DFT results

We ran PBEsol on CdCu2GeTeSe3 (space group Cm) and found that its cell volume is 382.1 Å³ and its number of formula units Z is 2.